KNa$_2$Tl$_3$Cl$_6$ in C2/m by r2SCAN+rVV10 → electron effective mass 0.94 mₑ
BaIrRhO$_6$ in P312 by HSE06 hybrid DFT (remark: doubtful) → calculated VBM–CBM gap 0.47 eV
RbInVBr$_6$ in P-31c by r2SCAN+U+rVV10 shifted to the HSE06 gap → RI (long-wavelength limit) 1.84, electronic dielectric constant 3.38, n at 589 nm 1.91, long-wavelength Δn 0.060, birefringence at 589 nm 0.103, E$_{onset}$ (direct absorption, α = 1/μm) 2.81 eV
wurtzite HgS in P63mc by r2SCAN+rVV10 → elastic constant C$_{11}$ 80.1 GPa, elastic constant C$_{12}$ 55.5 GPa, elastic constant C$_{13}$ 47.7 GPa, elastic constant C$_{33}$ 91.5 GPa, elastic constant C$_{44}$ 11.1 GPa
Zr$_5$Zn$_4$Ga in P4/mmm, (110) face, 8.7 Å thick layer by SG4 → calculated VBM–CBM gap 0.00 eV
Rb4GeSe4 in P42/nmc by HSE06 hybrid DFT → calculated direct band gap 2.85 eV, calculated band gap with SOC 2.80 eV
AgScO$_2$ (0001) with a Sc$_2$O$_2$S (0001) overlayer by r2SCAN+rVV10 with HSE06 band edges → valence band discontinuity ΔE$_v$ (positive if higher in the film) -1.81 eV, conduction band discontinuity ΔE$_c$ (positive if higher in the film) -2.09 eV
Ta$_2$NbSe$_4$S$_2$ in P3m1 by r2SCAN+rVV10 → magnetisation μ$_{0M}$ 0.14 T, electron spin polarisation at ε$_F$ -44 %
chalcopyrite CdGeAs$_2$ by HSE06+D3 → volume per atom 24.2 Å^3/atom
ordered Ba$_{0.5}$Ca$_{0.5}$FBr in P4mm by MS1 → enthalpy of formation -3.13 eV atom⁻¹
AgBiVO$_5$ in P-1 by HSE06 hybrid DFT → calculated VBM–CBM gap 1.86 eV
C$_{10}$H$_{10}$Br$_4$N$_2$Pt in C2/m by r2SCAN+D3(BJ) (remark: without LO-TO splitting) → highest Γ-point phonon frequency 3253 cm-1
HoNiSb (110) with an Ir$_2$Si (010) overlayer by r2SCAN+rVV10 (remark: this method failed a lab check: work of separation) → ideal work of separation 3.37 J/m2
TiF$_4$ in C2/c by r2SCAN+SOC → VB spin splitting 0.00 meV, valence-band spin-splitting constant 0.00 eV Å, spin splitting Δ$_{CB}$ 0.00 meV, SOC-induced spin-splitting parameter α (conduction band) 0.00 eV Å
USeBr in P-1 by r2SCAN+rVV10 → occupation n_6d per U atom 1.8, occupation n_5f per U atom 3.2, occupied U 5f band center relative to the valence band maximum -0.30 eV, occupation n_4p per Se atom 4.5, occupied Se 4p band center relative to the valence band maximum -3.42 eV, occupation n_4p per Br atom 5.3
Pd$_5$Au$_2$Sn in I4/mmm by r2SCAN meta-GGA → occupation n_5p per Sn atom 2.4, E$_F$-referenced center of mass of the occupied Sn 5p partial DOS -4.21 eV
Sc$_2$MgRh$_2$ in Immm by r2SCAN meta-GGA → ħω_p (intraband, unscreened) 4.29 eV, smallest principal Drude plasma energy ħω_p 3.82 eV, lowest-energy plasmon 10.04 eV, percentage of solar radiation absorbed by an opaque slab 44 %, luminous transmittance of a 10 nm thick film 26 %, spectral width of the indefinite-permittivity range 0.00 eV
inverse spinel MgFe$_2$O$_4$ in Imma by BEEF-vdW → cell parameter a 5.964 Å, cell length b 6.019 Å, c-axis length 8.414 Å
Ti$_8$In in I4/mmm by r2SCAN meta-GGA → principal EFG component V$_{zz}$ at the In site -2.23 ×10²¹ V/m², asymmetry parameter of the electric field gradient at In 0.10, magnitude of C$_Q$(In) 41.6 MHz, highest In NQR frequency 6.93 MHz
KNa$_2$VSe$_4$ in I-42m by r2SCAN+D3(BJ) (remark: doubtful) → orientationally averaged electronic relative permittivity ε$_r$,∞ 4.978, long-wavelength refractive index n$_∞$ averaged over polarisation directions 2.231
ZrPdCuAl in P-3m1 by r2SCAN meta-GGA → ħω_p (intraband, unscreened) 3.66 eV, smallest principal Drude plasma energy ħω_p 2.15 eV, lowest-energy plasmon 14.02 eV, percentage of solar radiation absorbed by an opaque slab 48 %, luminous transmittance of a 10 nm thick film 24 %, spectral width of the indefinite-permittivity range 0.00 eV
Zn2TiSnO6 in R3, on the lattice of Zn2HfSnO6 by DFT (PBEsol) → frequency of the lowest Γ-point optical mode (negative values denote imaginary frequencies) 71.60 cm-1
CaCrMnC$_2$ in I-4m2 by r2SCAN+SOC → Cr orbital magnetic moment (spin quantization axis along a) -0.013 μ_B
BaCF in C2/m, applied [100]–[010] shear of +3% by mBJ → calculated smallest valence-to-conduction band gap at the same k-point 5.008 eV